Ba2Pd6SnSb [C2/m, monoclinic], neutral Ba-site vacancy (VBa), 30-atom cell, from the pure elements | HSE06 (remark: doubtful: it includes the strain energy of another functional's geometry) | ΔE_f: 4.04 eV
VB [Pnma], neutral N interstitial, 32-atom cell, V-rich | PET-OMat-S (machine-learned potential) | ΔE_f: 1.94 eV
LaAl4 [I4/mmm, tetragonal], neutral interstitial B (B(i)), 25-atom cell, La-rich | PET-OMAD-S (machine-learned potential) | ΔE_f: 1.72 eV
Sc2ZrGa9 [P4/mmm, tetragonal], neutral interstitial O (O(i)), 24-atom cell, from the pure elements | r2SCAN | ΔE_f: -1.95 eV
CdHg2S3 [Cm, monoclinic], neutral antisite Hg on the S sublattice (HgS) (next to 1 Cd and 3 Hg), 30-atom cell, from the pure elements | PBEsol | ΔE_f: 2.41 eV
Ta2RuNiSi2 [R3m, rhombohedral], neutral Si-site vacancy (VSi) (4-fold site), 24-atom cell, from the pure elements | r2SCAN+rVV10 | ΔE_f: 4.63 eV
Sc2Co3Al [R-3m, rhombohedral], neutral interstitial B (B(i)), 24-atom cell, from the pure elements | PET-OMat-S (machine-learned potential) | ΔE_f: 0.37 eV
Sb2TeSe2 [R3m, rhombohedral], neutral Sb-site vacancy (VSb), site 3a at 0 0 0.21, Sb-rich | r2SCAN+rVV10 | ΔE_f: 1.25 eV
PbZr4S8 [R-3m, rhombohedral], neutral S-site vacancy (VS), S-rich | r2SCAN+rVV10 | ΔE_f: 3.58 eV
YbBi2O4I [P4/mmm, tetragonal], neutral antisite I on the Bi sublattice (IBi), 32-atom cell, from the pure elements | HSE06 (remark: doubtful: it includes the strain energy of another functional's geometry) | ΔE_f: 2.15 eV
Si2SeS3 [Cm, monoclinic], neutral Se-site vacancy (VSe), Se-rich | r2SCAN+rVV10 | ΔE_f: 2.14 eV
Zn2GeSiP4 [I-4, tetragonal], neutral P-site vacancy (VP), P-rich | r2SCAN | ΔE_f: 2.86 eV
PtAu3 [Pmmm, orthorhombic], neutral antisite Pt on the Au sublattice (PtAu) (next to 8 Au and 4 Pt), 32-atom cell, Pt-rich | r2SCAN+SOC (remark: doubtful: it includes the strain energy of another functional's geometry) | ΔE_f: 0.17 eV
TiPt [P4/mmm, tetragonal], neutral Pt-site vacancy (VPt), 32-atom cell, Ti-rich | MACE-MPA-0 (machine-learned potential) | ΔE_f: 1.36 eV
Be17Ta2 [R-3m], neutral Ta vacancy, 38-atom cell, Be-rich | HSE06 (remark: doubtful: it includes the strain energy of another functional's geometry) | ΔE_f: 1.84 eV
Pb4CdSTe4 [P-1], neutral Pb vacancy (next to 3 S and 3 Te), 30-atom cell, from the pure elements | PET-OMat-S (machine-learned potential) | ΔE_f: 1.49 eV